Calculations on In4GaP3As2 (Imm2) with GGA-PBEsol yield a cell volume V (20 atoms) of 507.0 Å³.

Calculations on Ba₃SrPb₂S₈ (C2) with PET-OMat-S (machine-learned potential) yield a cell volume of 872.0 Å³, a number of formula units Z of 2 and a volume per atom of 31.14 Å³.

Calculations on LuMn₅Te₈ (P3m1) with r2SCAN+rVV10 yield a conventional cell volume of 748.4 Å³ and a number of atoms in the cell of 28.

Calculations on gamma′-Cu₃Al with HSE yield a unit-cell volume (Z = 2) of 99.63 Å³.

Calculations on InAu3Sn3 (R-3) with GGA-PBEsol yield a conventional cell volume (hexagonal axes) of 1020 Å³ and a number of formula units Z of 6.

With r²SCAN, we obtain for Fe3Mo5N8 (C2/m) a cell volume (32 atoms) of 313.9 Å³.

With DFT-LDA, we obtain for mercury(II) selenide (Pnma) a conventional cell volume (Z = 4) of 200.0 Å³.

Calculations on rock-salt lanthanum monoselenide (Fm3̄m) with GGA-PBE yield a conventional cell volume (8 atoms) of 227.3 Å³ and a volume per atom of 28.41 Å³.

Calculations on Ga2AlAs3 (I-4m2) with r2SCAN+rVV10 yield a volume of the conventional unit cell of 271.0 Å³ and a number of atoms in the cell of 12.

With r2SCAN+rVV10, we obtain for Ra2TiTcO6 (Amm2) a unit cell volume (40 atoms) of 538.8 Å³.

With MACE-MPA-0 (machine-learned potential), we obtain for HfTiMoC₂N (Imm2) a cell volume of 131.2 Å³, a number of formula units Z of 2 and a volume per atom of 10.94 Å³.

With Stillinger-Weber (force field), we obtain for Cd4ZnHgS3Te3 (Cm) a unit cell volume (24 atoms) of 673.3 Å³.

With r²SCAN, we obtain for MgV₂Se₄ (Fd3̄m) a unit cell volume of 1246 Å³, a number of formula units Z of 8 and a volume per atom of 22.25 Å³.

Calculations on NaMoCl6 (R-3) with r²SCAN yield a volume of the conventional unit cell (hexagonal axes) of 611.3 Å³, a number of atoms in the cell of 24 and a volume per atom of 25.47 Å³.

With GGA-PBEsol, we obtain for CoMn (P3m1) a unit cell volume (Z = 2) of 40.76 Å³.

Calculations on Nb₃Fe₂CoB (Fd3̄m) with r²SCAN yield a cell volume V (112 atoms) of 1559 Å³.

With MS-PBEl, we obtain for LaY₂CuO₆ (Pm) a unit-cell volume of 137.1 Å³, a number of atoms in the cell of 10 and a volume per atom of 13.71 Å³.

With GGA-PBE, we obtain for dicalcium ferrite (Pnma) a conventional cell volume of 452.9 Å³ and a number of atoms in the cell of 36.

Calculations on MgPb₃S₂Se₂ (Pmm2) with vdW-DF2 yield a unit cell volume (Z = 1) of 233.3 Å³.

Calculations on perovskite KZnF3 (Pm-3m) with PBE+D3 yield a cell volume V of 68.70 Å³ and a number of formula units Z of 1.

Calculations on Sn₂GeSiO₈ (C2/m) with BEEF-vdW yield a cell volume V of 257.1 Å³ and a number of formula units Z of 2.

Calculations on BaCaBiTaO₆ (R3) with HSE yield a conventional cell volume (hexagonal axes) of 450.9 Å³ and a number of atoms in the cell of 30.

Calculations on TiSnSe₄O₁₂ (P1̄) with MACE-MPA-0 (machine-learned potential) yield a unit-cell volume of 281.0 Å³ and a number of formula units Z of 1.

With vdW-DF2, we obtain for Hg4STe3 (P3m1) a volume of the unit cell of 305.4 Å³ and a number of formula units Z of 1.

Calculations on Mg₃ZnO₄ (Pm3̄m) with r²SCAN yield a conventional cell volume of 75.07 Å³, a number of formula units Z of 1 and a volume per atom of 9.383 Å³.

Calculations on Cd3S2Te (I4/mmm) with GGA-PBE yield a cell volume (12 atoms) of 284.3 Å³.

Calculations on PbCr₂SeO₈ (Cmmm) with r2SCAN+U yield a unit cell volume (24 atoms) of 255.6 Å³.

With HSE, we obtain for AgIn₂AsSe₂ (I4̄m2) a unit cell volume of 340.0 Å³ and a number of formula units Z of 2.

Calculations on ordered InAl₀.₇₅Ga₀.₂₅O₃ (P1̄) with B3LYP yield a volume of the conventional unit cell (20 atoms) of 204.2 Å³ and a volume per atom of 10.21 Å³.

Calculations on Pb2TiMnO6 (P4/mmm) with DFT-LDA yield a conventional cell volume (Z = 1) of 112.9 Å³.

With r2SCAN+SOC, we obtain for BaPtZn₂Ga (I4mm) a volume of the unit cell (Z = 2) of 213.8 Å³ and a volume per atom of 21.38 Å³.

With HSE06+D3(BJ), we obtain for Li2IrI5Br (Cm) a unit cell volume (Z = 2) of 500.0 Å³ and a volume per atom of 27.78 Å³.